Q: What does PBEsol give for Sn2S3Se (R-3m)?
A: The unit cell volume (hexagonal axes, 36 atoms) is 862.2 Å³.

Task: estimate the r2SCAN result for MnScN2 (No. 12).
Answer: unit cell volume (8 atoms) 84.56 Å³ and volume per atom 10.57 Å³

Q: What does SOGGA give for Mg2NbN3 (C2/c)?
A: The unit cell volume is 290.5 Å³, the number of formula units Z is 4 and the volume per atom is 12.10 Å³.

Q: What does r2SCAN give for YCu4Zn (P-6m2)?
A: The unit cell volume is 89.58 Å³ and the number of atoms in the cell is 6.

Q: What does rSCAN give for BaCa3O4 (No. 221)?
A: The unit cell volume is 129.5 Å³, the number of atoms in the cell is 8 and the volume per atom is 16.18 Å³.

Task: estimate the PBEsol result for LiBeAs (No. 129).
Answer: unit cell volume 85.02 Å³ and number of formula units Z 2

Task: estimate the r2SCAN result for Sr2Ag3 (No. 63).
Answer: unit cell volume 577.2 Å³, number of formula units Z 4 and volume per atom 28.86 Å³

Task: estimate the BEEF-vdW result for Ag4NpO5 (No. 87).
Answer: unit cell volume 310.1 Å³ and number of atoms in the cell 20

Task: estimate the r2SCAN+rVV10 result for Ni2PtSe6 (No. 148).
Answer: unit cell volume (hexagonal axes, 27 atoms) 511.5 Å³ and volume per atom 18.95 Å³

Task: estimate the PBEsol result for Pt2VSi (No. 11).
Answer: unit cell volume 115.2 Å³, number of atoms in the cell 8 and volume per atom 14.40 Å³

Q: What does r2SCAN give for lead bismuth oxybromide (No. 123)?
A: The unit cell volume (10 atoms) is 207.2 Å³ and the volume per atom is 20.72 Å³.

Task: estimate the MACE-MPA-0 (machine-learned potential) result for Sc3Ti3Zn7 (No. 160).
Answer: unit cell volume (hexagonal axes) 656.7 Å³, number of atoms in the cell 39 and volume per atom 16.84 Å³

Task: estimate the r2SCAN+D3(BJ) result for copper aluminum diselenide (No. 5).
Answer: unit cell volume (Z = 2) 168.7 Å³ and volume per atom 21.09 Å³

Task: estimate the r2SCAN+rVV10 result for Zr4GeC2S (No. 187).
Answer: unit cell volume (Z = 1) 127.7 Å³ and volume per atom 15.96 Å³

Task: estimate the r2SCAN result for Li4MgP2 (R-3m).
Answer: unit cell volume (hexagonal axes, 21 atoms) 313.3 Å³

Q: What does r2SCAN give for La3GeSeS (No. 5)?
A: The unit cell volume is 342.0 Å³ and the number of atoms in the cell is 12.

Q: What does MACE-MPA-0 (machine-learned potential) give for PtPdSi (No. 156)?
A: The unit cell volume is 92.47 Å³ and the number of atoms in the cell is 6.

Q: What does r2SCAN give for Ag2CrF6 (No. 150)?
A: The unit cell volume (Z = 3) is 386.1 Å³ and the volume per atom is 14.30 Å³.

Q: What does PBE give for Ga2AlNAs2 (No. 44)?
A: The unit cell volume is 224.5 Å³, the number of formula units Z is 2 and the volume per atom is 18.70 Å³.

Q: What does WC give for LaTiBiO6 (P312)?
A: The unit cell volume is 128.2 Å³, the number of atoms in the cell is 9 and the volume per atom is 14.24 Å³.

Task: estimate the r2SCAN result for LiGd2Al (Fm-3m).
Answer: unit cell volume (Z = 4) 401.6 Å³

Task: estimate the SevenNet-l3i5 (machine-learned potential) result for VTaNbN3 (P3m1).
Answer: unit cell volume 61.55 Å³, number of atoms in the cell 6 and volume per atom 10.26 Å³

Q: What does r2SCAN give for Ti2CuAl (No. 47)?
A: The unit cell volume (4 atoms) is 60.11 Å³.

Q: What does r2SCAN give for Fe3Ge2Sb (No. 191)?
A: The unit cell volume (Z = 2) is 187.6 Å³.